Computed values

When Co4Cu5Ni [P2/m] (-0.8% uniaxial strain along [100]) is calculated with PBEsol+DMFT, the largest lasting moment of a d shell in the paramagnet is 1.258 μB, the largest instantaneous moment of a d shell is 1.709 μB and the mass enhancement of the quasiparticles is 3.777.

We ran PBEsol+DMFT on MgPd5 [R32] and found that its largest lasting moment of a d shell in the paramagnet is 0.064 μB, its largest instantaneous moment of a d shell is 0.607 μB and its mass enhancement of the quasiparticles is 1.096.

We ran PBEsol+DMFT on NbB4 [P63/mmc] and found that its largest lasting moment of a d shell in the paramagnet is 0.099 μB, its largest instantaneous moment of a d shell is 1.690 μB and its mass enhancement of the quasiparticles is 1.062.

We ran PBEsol+DMFT on W2NbTa3C3 [#156] (25% unlike-species pairs, P3m1 ordering) and found that its largest lasting moment of a d shell in the paramagnet is 0.067 μB, its largest instantaneous moment of a d shell is 1.683 μB and its mass enhancement of the quasiparticles is 1.014.

When ZnNiLa2 [#38] is calculated with PBEsol+DMFT, the largest lasting moment of a d shell in the paramagnet is 0.044 μB, the largest instantaneous moment of a d shell is 1.009 μB and the mass enhancement of the quasiparticles is 1.058.

We ran PBEsol+DMFT on Cu2Mo [#139] and found that its largest lasting moment of a d shell in the paramagnet is 0.136 μB, its largest instantaneous moment of a d shell is 1.770 μB and its mass enhancement of the quasiparticles is 1.094.

We ran PBEsol+DMFT on RuMnGdGe2 [#119] (biaxially strained by +1% in the (001) plane) and found that its largest lasting moment of a d shell in the paramagnet is 2.745 μB and its largest instantaneous moment of a d shell is 3.094 μB.

We ran PBEsol+DMFT on GeTi2C2Sn [I-4m2] and found that its largest lasting moment of a d shell in the paramagnet is 0.245 μB, its largest instantaneous moment of a d shell is 1.541 μB and its mass enhancement of the quasiparticles is 1.228.

When TiCrAgS4 [#10] is calculated with PBEsol+DMFT, the largest lasting moment of a d shell in the paramagnet is 3.042 μB and the largest instantaneous moment of a d shell is 3.279 μB.

When Al2Co3V [#123] (under uniaxial strain of -2.4% in the [001] direction) is calculated with PBEsol+DMFT, the largest lasting moment of a d shell in the paramagnet is 0.443 μB, the largest instantaneous moment of a d shell is 1.883 μB and the mass enhancement of the quasiparticles is 1.634.

When AlAu2Mn [#47] (same cell size and shape as MnAu2Ga) is calculated with PBEsol+DMFT, the largest lasting moment of a d shell in the paramagnet is 3.596 μB and the largest instantaneous moment of a d shell is 3.716 μB.

We ran PBEsol+DMFT on the (100) surface of ZrMnPt2 [I-4m2] (3.9 Å film) and found that its largest lasting moment of a d shell in the paramagnet is 4.058 μB and its largest instantaneous moment of a d shell is 4.125 μB.

When the (001) surface of CrPd4 [I4/m] (5.8 Å film) is calculated with PBEsol+DMFT (remark: not the ground state), the largest lasting moment of a d shell in the paramagnet is 4.524 μB and the largest instantaneous moment of a d shell is 4.585 μB.

When Ti2MgO4 [#227] (biaxially strained by -1.2% in the (111) plane) is calculated with PBEsol+DMFT, the largest lasting moment of a d shell in the paramagnet is 0.620 μB, the largest instantaneous moment of a d shell is 1.435 μB and the mass enhancement of the quasiparticles is 1.751.

When the MoTaO4(100) surface [#65] (film thickness 10.4 Å) is calculated with PBEsol+DMFT, the largest lasting moment of a d shell in the paramagnet is 1.660 μB and the largest instantaneous moment of a d shell is 2.188 μB.

When a Cr-on-Nb substitution in Mn4NbZr [#216] (substituted fraction x = 1/4) is calculated with PBEsol+DMFT, the largest lasting moment of a d shell in the paramagnet is 2.444 μB and the largest instantaneous moment of a d shell is 3.058 μB.